rhombohedral Cd3 Hg1 S2 Se2 [R3m] was studied in Stillinger-Weber (force field), where its cell volume V (hexagonal axes) equals 631.9 Å³, its number of atoms in the cell equals 24 and its volume per atom equals 26.33 Å³.
Within DFT (r2SCAN), triclinic CsInSn2Se6 (cesium indium tin selenide) [P1] is found to have a cell volume V of 334.0 Å³ and a number of atoms in the cell of 10.
Within DFT (r2SCAN), tetragonal Sc-Hf-Fe compound ScHf2Fe3 [P4/mmm] is found to have a cell volume V (Z = 1) of 90.54 Å³.
tetragonal AlScGaN3 (aluminum scandium gallium nitride) [I4mm] was studied in PET-MAD-S 1.6 (machine-learned potential), where its cell volume V (12 atoms) equals 116.7 Å³.